HISS run on CuC3NH4I (P-1), two-dimensional structure, thickness 1 layer finished: surface electron affinity = 3.14 eV
r²SCAN run on NbO5Ta(010) (P21/m), 5.7-Å-thick slab finished: surface electron affinity = 3.71 eV
HSE run on β-AlNaO2(110), top layer NaO, then Na, from the bulk band edges finished: surface electron affinity = 0.94 eV
r²SCAN run on AgO6SbTe(10-12) (P-31c), top layer 2 O, then 2 O and SbTe, from the bulk band edges finished: surface electron affinity = 6.10 eV
HSE run on As2O8Zn3(001) (P21/c), top layer half a layer of Zn, then O, from the bulk band edges finished: surface electron affinity = 3.88 eV
r2SCAN+rVV10 run on C8H4O4Sn(10-1) (C2), top layer O, then HO, from the bulk band edges finished: surface electron affinity = 3.82 eV
r2SCAN+D3(BJ)-ATM run on Na2O4RbSb(100) (I-42m), 5.9-Å-thick slab finished: surface electron affinity = 2.98 eV
r²SCAN run on cubic perovskite CdCsF3(210) (Pm-3m), top layer half a layer of CsF, then CdF2, from the bulk band edges finished: surface electron affinity = 2.41 eV
r²SCAN run on SrGe2 (Pnma), (101) surface, ending in Ge over 3 Ge, from the bulk band edges finished: surface electron affinity = 3.32 eV
r²SCAN run on ordered ZnSe0.2Te0.8(100) (I-4m2), 8.5-Å-thick slab finished: surface electron affinity = 3.39 eV
r²SCAN run on Gd5La3O12(011) (I212121), top layer GdO2, then O and 2 La, from the bulk band edges finished: surface electron affinity = 0.56 eV
HSE run on Mg2CdZnS4 (I-42m), (110) surface, ending in S over 2 Mg, from the bulk band edges finished: surface electron affinity = 3.31 eV